Simulation summary

1. Hg2Mg2Se3Te in No. 156: DFT-r2SCAN unit cell volume 236.9 Å³, number of formula units Z 1